Simulation summary

Calculations on SnMgAs2 in #160 with DFT (PBEsol) yield a cell volume V (hexagonal axes) of 331.0 Å³, a number of formula units Z of 3 and a volume per atom of 27.58 Å³. With BEEF-vdW, we obtain for Lu4NbV3Si4 in I-42m a cell volume V (24 atoms) of 442.5 Å³ and a volume per atom of 18.44 Å³. Calculations on Sr2Au3Sn6 in P-62m with r2SCAN meta-GGA yield a cell volume V (Z = 1) of 297.6 Å³. With r2SCAN meta-GGA, we obtain for AlLaGe in #109 a cell volume V (Z = 4) of 282.8 Å³. With DFT (PBE), we obtain for Sr2N in #166 a cell volume V (hexagonal axes, Z = 3) of 268.7 Å³ and a volume per atom of 29.86 Å³. Calculations on Zn3Au4Hf in #123 with AM05 yield a cell volume V of 129.6 Å³, a number of atoms in the cell of 8 and a volume per atom of 16.20 Å³. Calculations on Hf2CH in #166 with DFT (PBEsol) yield a cell volume V (hexagonal axes, Z = 3) of 144.3 Å³. Calculations on PNO in #9 with vdW-DF3-opt2 yield a cell volume V (Z = 4) of 149.5 Å³. With DFT-LDA, we obtain for CdCaF4 in #123 a cell volume V (Z = 1) of 74.63 Å³ and a volume per atom of 12.44 Å³. Calculations on CO2 in #46 with PET-OMAD-S+D3(BJ) (machine-learned potential) yield a cell volume V of 219.8 Å³ and a number of formula units Z of 8. With EAM (force field), we obtain for Pd3Ag4 in Immm a cell volume V (Z = 2) of 222.3 Å³. With Stillinger-Weber (force field), we obtain for Zn5Hg2S4Se3 in #160 a cell volume V (hexagonal axes) of 945.9 Å³ and a number of formula units Z of 3.